Calculated properties

r2SCAN run on cubic YOF (F-43m) finished: bulk modulus = 156 GPa
r2SCAN run on Nb2Rh4Zn3 (C2/m) finished: bulk modulus = 203 GPa
r2SCAN run on AuCa2Pt3Zn4 (P-4m2) finished: bulk modulus = 104 GPa
r2SCAN run on Ge2RhY3 (Pnma) finished: bulk modulus = 81 GPa
r2SCAN run on Pd6As (P4/mmm) finished: bulk modulus = 169 GPa